{"formula": "orthorhombic YAuAs₂", "sg": "Cmce, no. 64", "xc": "r²SCAN", "interband ε2 (3 eV)": 16, "interband ε2 (5 eV)": 8.6}
{"formula": "orthorhombic Sr₃Pt₄Sb₄", "sg": "Immm, no. 71", "xc": "r²SCAN+rVV10", "interband ε2 (3 eV)": 8.3, "interband ε2 (5 eV)": 7.3}
{"formula": "V6CrSn", "sg": "Pm-3", "xc": "r²SCAN", "interband ε2 (3 eV)": 22, "interband ε2 (5 eV)": 9.7}
{"formula": "tetragonal Ba₂Sr₄Sb₃F₂", "sg": "I4/mmm, no. 139", "xc": "r²SCAN+rVV10", "interband ε2 (3 eV)": 6.8, "interband ε2 (5 eV)": 6.1}
{"formula": "pyrochlore In₂Ir₂O₇", "xc": "r²SCAN", "interband ε2 (3 eV)": 2.1, "interband ε2 (5 eV)": 7.2}
{"formula": "trigonal Ca₃Ni₂Cu₂P₄", "sg": "P3̄m1, no. 164", "xc": "r²SCAN", "interband ε2 (0.5 eV)": 29, "interband ε2 (0.75 eV)": 12, "interband ε2 (1 eV)": 8.0, "interband ε2 (1.25 eV)": 11, "interband ε2 (1.5 eV)": 12, "interband ε2 (2 eV)": 9.1}
{"formula": "rhombohedral SrLa₂Mg₉", "sg": "R3̄m, no. 166", "xc": "r²SCAN", "interband ε2 (3 eV)": 7.5, "interband ε2 (5 eV)": 2.7}
{"formula": "monoclinic Ca₃Pd₇Ge₄", "sg": "C2/m, no. 12", "xc": "r²SCAN", "interband ε2 (0.5 eV)": 89, "interband ε2 (0.75 eV)": 54, "interband ε2 (1 eV)": 35, "interband ε2 (1.25 eV)": 28, "interband ε2 (1.5 eV)": 23, "interband ε2 (2 eV)": 15}
{"formula": "beta-MnB", "xc": "r²SCAN", "interband ε2 (0.5 eV)": 45, "interband ε2 (0.75 eV)": 38, "interband ε2 (1 eV)": 40, "interband ε2 (1.25 eV)": 38, "interband ε2 (1.5 eV)": 35, "interband ε2 (2 eV)": 26}
{"formula": "monoclinic Mg₅Sn₆", "sg": "C2/m, no. 12", "xc": "r²SCAN", "interband ε2 (0.5 eV)": 55, "interband ε2 (0.75 eV)": 32, "interband ε2 (1 eV)": 17, "interband ε2 (1.25 eV)": 11, "interband ε2 (1.5 eV)": 16, "interband ε2 (2 eV)": 25}
{"formula": "orthorhombic PtAuZn", "sg": "Amm2, no. 38", "xc": "r²SCAN", "interband ε2 (3 eV)": 12, "interband ε2 (5 eV)": 6.7}
{"formula": "orthorhombic Y₂Ni₂Ag₃", "sg": "Cmmm, no. 65", "xc": "r²SCAN", "interband ε2 (3 eV)": 12, "interband ε2 (5 eV)": 4.7}
{"formula": "Mg10Ag3Au3", "sg": "P-62m", "xc": "r²SCAN", "interband ε2 (0.5 eV)": 171, "interband ε2 (0.75 eV)": 94, "interband ε2 (1 eV)": 67, "interband ε2 (1.25 eV)": 34, "interband ε2 (1.5 eV)": 21, "interband ε2 (2 eV)": 12}
{"formula": "tetragonal La₈Mg", "sg": "I4/mmm, no. 139", "xc": "r²SCAN", "interband ε2 (0.5 eV)": 141, "interband ε2 (0.75 eV)": 89, "interband ε2 (1 eV)": 58, "interband ε2 (1.25 eV)": 40, "interband ε2 (1.5 eV)": 33, "interband ε2 (2 eV)": 21}
{"formula": "full-Heusler Fe₂TaGa", "xc": "r²SCAN", "interband ε2 (3 eV)": 22, "interband ε2 (5 eV)": 11}
{"formula": "cubic Y₂Pd₂₁Si₆", "sg": "Fm3̄m, no. 225", "xc": "r²SCAN", "interband ε2 (3 eV)": 12, "interband ε2 (5 eV)": 5.8}
{"formula": "U2Ru2Sn", "sg": "P4/mbm", "xc": "r²SCAN", "interband ε2 (0.5 eV)": 82, "interband ε2 (0.75 eV)": 59, "interband ε2 (1 eV)": 52, "interband ε2 (1.25 eV)": 42, "interband ε2 (1.5 eV)": 38, "interband ε2 (2 eV)": 32}
{"formula": "orthorhombic HfTa₂B₄", "sg": "Immm, no. 71", "xc": "r²SCAN", "interband ε2 (3 eV)": 14, "interband ε2 (5 eV)": 10}
{"formula": "monoclinic KCuPaS₄", "sg": "P2₁/m, no. 11", "xc": "r²SCAN", "interband ε2 (0.5 eV)": 0.00, "interband ε2 (0.75 eV)": 0.48, "interband ε2 (1 eV)": 3.1, "interband ε2 (1.25 eV)": 2.8, "interband ε2 (1.5 eV)": 4.7, "interband ε2 (2 eV)": 11}
{"formula": "tetragonal Bi₃InTe₄", "sg": "I4/mmm, no. 139", "xc": "r²SCAN+rVV10", "interband ε2 (0.5 eV)": 62, "interband ε2 (0.75 eV)": 63, "interband ε2 (1 eV)": 64, "interband ε2 (1.25 eV)": 33, "interband ε2 (1.5 eV)": 19, "interband ε2 (2 eV)": 19}
{"formula": "orthorhombic Cu₆AgGa₆", "sg": "Immm, no. 71", "xc": "r²SCAN", "interband ε2 (3 eV)": 12, "interband ε2 (5 eV)": 5.7}
{"formula": "hexagonal MoCrIr₆", "sg": "P6̄m2, no. 187", "xc": "r²SCAN", "interband ε2 (0.5 eV)": 104, "interband ε2 (0.75 eV)": 55, "interband ε2 (1 eV)": 44, "interband ε2 (1.25 eV)": 36, "interband ε2 (1.5 eV)": 34, "interband ε2 (2 eV)": 39}
{"formula": "monoclinic LaCu₂Sn₂", "sg": "C2/m, no. 12", "xc": "r²SCAN", "interband ε2 (0.5 eV)": 22, "interband ε2 (0.75 eV)": 20, "interband ε2 (1 eV)": 22, "interband ε2 (1.25 eV)": 22, "interband ε2 (1.5 eV)": 20, "interband ε2 (2 eV)": 21}
{"formula": "monoclinic Zr₄In₅Ga₂", "sg": "P2/m, no. 10", "xc": "r²SCAN", "interband ε2 (0.5 eV)": 32, "interband ε2 (0.75 eV)": 31, "interband ε2 (1 eV)": 39, "interband ε2 (1.25 eV)": 35, "interband ε2 (1.5 eV)": 30, "interband ε2 (2 eV)": 24}
{"formula": "monoclinic Nb₂PdSi₂", "sg": "C2/m, no. 12", "xc": "r²SCAN", "interband ε2 (3 eV)": 15, "interband ε2 (5 eV)": 11}
{"formula": "orthorhombic SrCaAg₄", "sg": "Imm2, no. 44", "xc": "r²SCAN", "interband ε2 (0.5 eV)": 63, "interband ε2 (0.75 eV)": 30, "interband ε2 (1 eV)": 19, "interband ε2 (1.25 eV)": 20, "interband ε2 (1.5 eV)": 19, "interband ε2 (2 eV)": 14}
{"formula": "La3RhPd2In2Sn", "sg": "Amm2", "xc": "r²SCAN", "interband ε2 (3 eV)": 12, "interband ε2 (5 eV)": 7.7}
{"formula": "cubic WAl₆Ge", "sg": "Pm3̄, no. 200", "xc": "r²SCAN", "interband ε2 (0.5 eV)": 12, "interband ε2 (0.75 eV)": 16, "interband ε2 (1 eV)": 17, "interband ε2 (1.25 eV)": 33, "interband ε2 (1.5 eV)": 45, "interband ε2 (2 eV)": 29}
{"formula": "tetragonal Ba₂RhAgGa", "sg": "P4/nmm, no. 129", "xc": "r²SCAN", "interband ε2 (0.5 eV)": 43, "interband ε2 (0.75 eV)": 35, "interband ε2 (1 eV)": 29, "interband ε2 (1.25 eV)": 23, "interband ε2 (1.5 eV)": 14, "interband ε2 (2 eV)": 8.8}
{"formula": "tetragonal Pr₂MoC₂", "sg": "P4₂/mnm, no. 136", "xc": "r²SCAN", "interband ε2 (0.5 eV)": 34, "interband ε2 (0.75 eV)": 41, "interband ε2 (1 eV)": 41, "interband ε2 (1.25 eV)": 25, "interband ε2 (1.5 eV)": 23, "interband ε2 (2 eV)": 15}
{"formula": "trigonal BaScOsO₆", "sg": "P312, no. 149", "xc": "r²SCAN", "interband ε2 (3 eV)": 7.6, "interband ε2 (5 eV)": 1.3}
{"formula": "tetragonal CaPtZnGe₂", "sg": "I4̄m2, no. 119", "xc": "r²SCAN", "interband ε2 (0.5 eV)": 31, "interband ε2 (0.75 eV)": 32, "interband ε2 (1 eV)": 27, "interband ε2 (1.25 eV)": 20, "interband ε2 (1.5 eV)": 10, "interband ε2 (2 eV)": 14}